Calculated properties

formula, space group, method, remark, result
Mo3Cu, P2/m, GGA-PBEsol, -, lowest optical phonon frequency at Γ (imaginary shown as negative) 55.53 cm⁻¹
hexagonal Co(10-10) deposited on rhombohedral KYS2(10-11), -, r²SCAN+rVV10 with HSE06 band edges, this method failed a lab check: a barrier's change between two metals on one substrate, Ec − EF at the interface 0.95 eV; EF − Ev at the interface 2.30 eV